Computed values

compound  symmetry  system  method  remark  E_f [eV atom⁻¹]  experimental value
In2Al3BiSb4  R3m  -  HSE06+D3  -  -0.10  -
Ba2Au2GaSn  P21/c  2/2 superlattice  HSE  -  -0.63  -
Hf5MnSb2  I4/mcm  -  r²SCAN  -  -0.45  -
Ba6RhP  R-3  -  r²SCAN  -  -0.43  -
TaNbAsN  Pmm2  -  SCAN  doubtful: it includes the strain energy of another functional's geometry  -0.65  -
ZrTiNb2O6N2  P-1  -  r²SCAN  -  -2.73  -
weberite-type Ba2U2O7  -  -  r²SCAN  -  -3.55  Ba2U2O7 (phase not stated): formation enthalpy -3740 kJ/mol (298.15 K, solution calorimetry)
Lu2Sn2O7  Imma  -  HSE  -  -2.52  -